| formula | symmetry | functional | remark | result |
|---|---|---|---|---|
| Mg-W-Pt compound Mg2WPt9 | P4/mmm | DFT (r2SCAN) | - | ρλ figure of merit along the worst transport axis 30.0 ×10⁻¹⁶ Ω m² |
| YScFe4 | F-43m | DFT (r2SCAN) | - | volume-normalised absorption cross-section of a small spherical particle in water over 400–700 nm 15 μm²/μm³; volume-normalised absorption cross-section of a small spherical particle in water over 700–1350 nm 4.6 μm²/μm³ |
| Ca2ZnO3 (calcium zinc oxide) | Cmc2_1 | DFT (r2SCAN) | - | Zn 3d electron count per atom (filled states) 10; occupied Zn 3d band centre relative to the VBM -4.31 eV; O 2p electron count per atom (filled states) 5.4; occupied O 2p band centre relative to the VBM -1.63 eV |
| delafossite CuYO2 | R-3m | r2SCAN with HSE06 band edges | only lower bounds | Fermi-level limit for hole doping measured upward from the top of the valence band 0.00 eV |